{"formula": "PuBiCs₂O₆", "sg": "Fm3̄m, cubic", "xc": "r²SCAN shifted to the HSE06 gap", "direct optical absorption coefficient α at λ = 589 nm [per μm]": 0.00, "photovoltaic efficiency limit of a 0.5 μm film from direct optical transitions [%]": 10.4}